DFT results

At the r2SCAN+rVV10 level, Hg3(BO3)2 (R-3c) shows an energy above the convex hull of 0.0 meV/atom, a cohesive energy of 4.35 eV/atom, a mass density of 8.19 g cm⁻³ and a heat of formation with spin-orbit effects included of -1.446 eV/atom. According to HSE06 hybrid DFT, La2Y2O4TeSe (Amm2) (+2% biaxial strain in the (001) plane, other dimensions held) has a computed minimum vertical band gap of 2.876 eV. At the HSE06 + spin-orbit coupling level, holes in Be(H2PO2)2 (P41212) shows a Seebeck coefficient α for a doping density of 1e+18/cm³ at room temperature of 675 μV K⁻¹, a Seebeck coefficient α for a doping density of 1e+19/cm³ at room temperature of 477 μV K⁻¹, a Seebeck coefficient α for a doping density of 1e+20/cm³ at room temperature of 280 μV K⁻¹ and a Seebeck coefficient α for a doping density of 1e+21/cm³ at room temperature of 106 μV K⁻¹. At the r2SCAN + spin-orbit coupling level, IrSbS (Pca2₁) (remark: The undoped crystal's own electrons and holes change the coefficient by 10 μV/K or more up to 10¹⁸ per cm³ at 900 K, and the second set's often at heavier doping and lower temperature too. Those values hang on the gap, and on giving electrons and holes the same relaxation time. r2SCAN usually makes a gap too narrow. HSE06 gives these bands a gap of 1.79 eV) shows an intrinsic carrier concentration at 900 K of 8.3e+16 cm⁻³. According to HSE06 hybrid DFT, BeAu₂O₄ (I4₁/amd) has a computed smallest valence-to-conduction band separation at the same k-point of 3.29 eV and a computed E_g (with SOC) of 2.92 eV. According to r2SCAN meta-GGA, La3Mg4Pt4 (Immm) has a wavelength of the reflectance dip of 420 nm and a reflectance at the dip of 41 %. According to r2SCAN meta-GGA, ordered Sc₀.₂₅Ga₀.₂₅Al₀.₅N (P-42m) (+1% biaxial strain in the (001) plane) has a length of lattice vector a of 4.560 angstrom, a c lattice constant of 4.516 angstrom, a mass density of 3.973 g cm⁻³, a mean nearest-neighbour distance of 1.943 angstrom, a shortest Ga nearest-neighbour distance of 1.983 angstrom and a longest Ga bond length in the first coordination shell of 1.983 angstrom. According to r2SCAN with HSE06 band edges, a N-on-Ga antisite defect in ordered Sc₀.₂₅Ga₀.₇₅N (Cm) (site 2a at 0.5 0 0.49) (remark: further charges may be stable) has a (2+/+) CTL above the VBM of 1.33 eV, a (2+/+) CTL below the CBM of 2.06 eV, a (+/0) CTL above the VBM of 1.49 eV, a (+/0) CTL below the CBM of 1.90 eV, a (0/−) CTL above the VBM of 2.40 eV and a (0/−) CTL below the CBM of 0.99 eV.